SevenNet-l3i5 (machine-learned potential) run on SrCaAuGa (space group R3m, No. 160) finished: formation energy = -0.57 eV per atom
r2SCAN+rVV10 run on Be4Al3Si5C7N3 (space group R3m, No. 160) finished: formation energy = -0.64 eV per atom
DFT (r2SCAN) run on ZrW (space group R-3m, No. 166) finished: formation energy = 0.05 eV per atom
PET-OMat-S (machine-learned potential) run on Zr4FeNi (space group P4/mmm, No. 123) finished: formation energy = -0.18 eV per atom